[r2SCAN+rVV10] orthorhombic AuSbS (Pnma, no. 62): shear modulus = 9 GPa, Young's modulus = 26 GPa
[r2SCAN] Ca3La3Pd4 (Amm2): shear modulus = 16.5 GPa, Young's modulus = 44.8 GPa, Poisson ratio = 0.36, density = 5.96 g/cm³, hydrostatic bulk modulus = 51.5 GPa, universal anisotropy index = 0.33
[PBEsol] hexagonal Ti3V2Ge3 (P63/mcm, no. 193): shear modulus = 70 GPa, Young's modulus = 183 GPa
[r2SCAN] rhombohedral NaAgI2 (R-3m, no. 166): shear modulus = 9 GPa, Young's modulus = 25 GPa
[r2SCAN] YMgRu (P-62m): shear modulus = 38.0 GPa, Young's modulus = 99.5 GPa, Poisson ratio = 0.31, density = 5.85 g/cm³, hydrostatic bulk modulus = 87.2 GPa, universal anisotropy index = 0.57
[r2SCAN+rVV10] RbCuCl3 (C2/c): shear modulus = 8.8 GPa, Young's modulus = 23.0 GPa, Poisson ratio = 0.30, density = 3.43 g/cm³, hydrostatic bulk modulus = 19.2 GPa, universal anisotropy index = 2.0
[r2SCAN] tetragonal Ba2AuInO4 (P4/mmm, no. 123): shear modulus = 21.7 GPa, Young's modulus = 60.5 GPa, Poisson ratio = 0.39, density = 7.32 g/cm³, hydrostatic bulk modulus = 94.3 GPa, universal anisotropy index = 19
[r2SCAN] monoclinic La2Mg3Pd2 (C2/m, no. 12): shear modulus = 23.6 GPa, Young's modulus = 62.5 GPa, Poisson ratio = 0.32, density = 5.59 g/cm³, hydrostatic bulk modulus = 58.5 GPa, universal anisotropy index = 1.1
[r2SCAN] tetragonal Cu2GaAlS4 (I-4, no. 82): shear modulus = 38.8 GPa, Young's modulus = 101 GPa, Poisson ratio = 0.31, density = 3.96 g/cm³, hydrostatic bulk modulus = 87.1 GPa, universal anisotropy index = 0.81
[r2SCAN] Zr2TiC3 (P-3m1): shear modulus = 172 GPa, Young's modulus = 416 GPa
[r2SCAN] rhombohedral Ca2YCu2Al7 (R-3m, no. 166): shear modulus = 56.8 GPa, Young's modulus = 137 GPa, Poisson ratio = 0.21, density = 3.58 g/cm³, hydrostatic bulk modulus = 78.3 GPa, universal anisotropy index = 0.05
[r2SCAN] BaPdSn2 (R-3m): shear modulus = 27.1 GPa, Young's modulus = 69.7 GPa, Poisson ratio = 0.29, density = 6.94 g/cm³, hydrostatic bulk modulus = 52.9 GPa, universal anisotropy index = 2.0
[r2SCAN] Sc2RhB6 (Pbam): shear modulus = 182 GPa, Young's modulus = 428 GPa, Poisson ratio = 0.18, density = 4.98 g/cm³, hydrostatic bulk modulus = 220 GPa, universal anisotropy index = 0.13
[r2SCAN] Ho2Co3Si5 (C2/c): shear modulus = 94.2 GPa, Young's modulus = 234 GPa, Poisson ratio = 0.24, density = 7.44 g/cm³, hydrostatic bulk modulus = 151 GPa, universal anisotropy index = 0.16
[r2SCAN] cubic NbFe5 (F-43m, no. 216): shear modulus = 99.0 GPa, Young's modulus = 249 GPa, Poisson ratio = 0.26, density = 7.99 g/cm³, hydrostatic bulk modulus = 171 GPa, universal anisotropy index = 0.09
[r2SCAN+U+rVV10] tetragonal Fe4B6O13 (I-42m, no. 121): shear modulus = 75 GPa, Young's modulus = 198 GPa
[r2SCAN] triclinic Gd16Si8O39 (P1, no. 1): shear modulus = 57 GPa, Young's modulus = 148 GPa
[r2SCAN+rVV10] monoclinic KSeCN (P21/c, no. 14): shear modulus = 6.1 GPa, Young's modulus = 15.8 GPa, Poisson ratio = 0.31, density = 2.57 g/cm³, hydrostatic bulk modulus = 12.9 GPa, universal anisotropy index = 4.8; vs experiment: density = 2.347 g/cm³
[r2SCAN] tetragonal Ni2Pt (I4/mmm, no. 139): shear modulus = 96 GPa, Young's modulus = 254 GPa
[r2SCAN] triclinic AuHf8Zr7O32 (P1, no. 1): shear modulus = 107 GPa, Young's modulus = 275 GPa
[r2SCAN] monoclinic Cu7Ag (C2/m, no. 12): shear modulus = 44.9 GPa, Young's modulus = 123 GPa, Poisson ratio = 0.37, density = 9.39 g/cm³, hydrostatic bulk modulus = 151 GPa, universal anisotropy index = 2.8
[r2SCAN] rhombohedral Pm2S3 (R-3c, no. 167): shear modulus = 23 GPa, Young's modulus = 62 GPa
[r2SCAN] orthorhombic Li6O2Te (Pnma, no. 62): shear modulus = 36 GPa, Young's modulus = 87 GPa
[r2SCAN] tetragonal BaAgO2 (P4/mmm, no. 123): shear modulus = 50.6 GPa, Young's modulus = 129 GPa, Poisson ratio = 0.28, density = 6.87 g/cm³, hydrostatic bulk modulus = 90.2 GPa, universal anisotropy index = 0.71
[r2SCAN] cubic Pd7Ge (Fm-3m, no. 225): shear modulus = 40.4 GPa, Young's modulus = 113 GPa, Poisson ratio = 0.40, density = 11.4 g/cm³, hydrostatic bulk modulus = 183 GPa, universal anisotropy index = 1.6
[r2SCAN] orthorhombic CaSc2O4 (Pnma, no. 62): shear modulus = 92 GPa, Young's modulus = 231 GPa
[r2SCAN+rVV10] tetragonal Cu4S5 (I-42m, no. 121): shear modulus = 20 GPa, Young's modulus = 56 GPa
[r2SCAN] cubic Sc3Rh4TiTe4 (P-43m, no. 215): shear modulus = 48 GPa, Young's modulus = 128 GPa
[r2SCAN] monoclinic La4CoRh (C2/m, no. 12): shear modulus = 10.2 GPa, Young's modulus = 26.9 GPa, Poisson ratio = 0.32, density = 6.41 g/cm³, hydrostatic bulk modulus = 19.0 GPa, universal anisotropy index = 2.8
[r2SCAN] Ti8FeCu3 (P4/mmm): shear modulus = 63.9 GPa, Young's modulus = 166 GPa, Poisson ratio = 0.30, density = 5.83 g/cm³, hydrostatic bulk modulus = 139 GPa, universal anisotropy index = 0.61
[r2SCAN] hexagonal Mg2IrAl (P63/mmc, no. 194): shear modulus = 45.3 GPa, Young's modulus = 118 GPa, Poisson ratio = 0.31, density = 6.39 g/cm³, hydrostatic bulk modulus = 99.3 GPa, universal anisotropy index = 0.16
[r2SCAN] hexagonal LaSeF (P63/mmc, no. 194): shear modulus = 45 GPa, Young's modulus = 115 GPa